DFT results

Ag₃PtSn₄Sr₂ (P-4m2) / r²SCAN / principal EFG component V_zz at the Sr site: -0.75 ×10²¹ V/m² / asymmetry parameter of the electric field gradient at Sr: 0.73 / absolute value of the nuclear quadrupole coupling constant of strontium: 5.50 MHz / highest-frequency Sr NQR line: 0.876 MHz